We ran PBE on omega-niobium (P6/mmm) and found that its unit cell volume is 55.31 Å³, its number of atoms in the cell is 3 and its volume per atom is 18.44 Å³.

When Sn2BiSbSeS4 (Cm) is calculated with PET-OMAD-S+D3(BJ) (machine-learned potential), the unit cell volume (Z = 2) is 439.4 Å³ and the volume per atom is 24.41 Å³.

When LaRu2P2 (I4/mmm) is calculated with PET-OMat-S (machine-learned potential), the unit cell volume (Z = 2) is 178.0 Å³.

When vanadium dioxide (Fd-3m) is calculated with PBEsol (remark: doubtful), the unit cell volume is 517.4 Å³, the number of formula units Z is 16 and the volume per atom is 10.78 Å³.

When HfPtGe (P-62m) is calculated with r2SCAN, the unit cell volume (9 atoms) is 152.2 Å³.

When Ca6N3IBr2 (P-3m1) is calculated with r2SCANh, the unit cell volume (12 atoms) is 253.4 Å³.

When In3GaN2SbP (Cm) is calculated with r2SCAN, the unit cell volume is 332.4 Å³ and the number of atoms in the cell is 16.

When CGe2Pb3Si2 (Cm) is calculated with PBEsol, the unit cell volume is 390.5 Å³ and the number of atoms in the cell is 16.

We ran r2SCAN on BaNiBr6 (R-3m) and found that its unit cell volume (hexagonal axes, 24 atoms) is 704.9 Å³.

We ran r2SCAN+U+rVV10 on KNiIrCl6 (P312) and found that its unit cell volume is 226.3 Å³ and its number of atoms in the cell is 9.

We ran LDA on TaW3 (Cmmm) and found that its unit cell volume is 125.8 Å³ and its number of atoms in the cell is 8.

When BaSnRhGe2 (Fmm2) is calculated with PET-OMat-S (machine-learned potential), the unit cell volume is 472.3 Å³ and the number of atoms in the cell is 20.

We ran r2SCAN on YHF2 (Fm-3m) and found that its unit cell volume is 165.9 Å³, its number of atoms in the cell is 16 and its volume per atom is 10.37 Å³.

We ran r2SCAN on iridium (P63/mmc) and found that its unit cell volume (4 atoms) is 56.93 Å³.

We ran MACE-MPA-0 (machine-learned potential) on SmScIr4 (F-43m) and found that its unit cell volume (Z = 4) is 428.2 Å³.

We ran r2SCAN+SOC on tantalum arsenide (I41md) and found that its unit cell volume (8 atoms) is 139.3 Å³.

When MoIBr3 (P-1) is calculated with r2SCAN+rVV10, the unit cell volume (Z = 4) is 641.2 Å³ and the volume per atom is 32.06 Å³.

When Sc8Sn2SeS5 (Immm) is calculated with r2SCAN, the unit cell volume (32 atoms) is 640.8 Å³.

When FrAtBrCl (R3m) is calculated with PBEsol, the unit cell volume (hexagonal axes) is 463.1 Å³ and the number of formula units Z is 3.

We ran HSE06 on NaLiGe4O9 (Pca21) and found that its unit cell volume (Z = 4) is 700.8 Å³.

When Li8S3O (Pm-3m) is calculated with PET-OMat-S+D3(BJ) (machine-learned potential), the unit cell volume is 150.6 Å³ and the number of formula units Z is 1.

When C14H24F4N4Ti (P-1) is calculated with r2SCAN+rVV10, the unit cell volume is 389.2 Å³, the number of formula units Z is 1 and the volume per atom is 8.280 Å³.

We ran PBE on Hf3ZrO8 (C2/m) and found that its unit cell volume is 302.4 Å³ and its number of atoms in the cell is 24.

When TiSnSe4 (P2/m) is calculated with PBE+D3(BJ), the unit cell volume is 139.5 Å³ and the number of atoms in the cell is 6.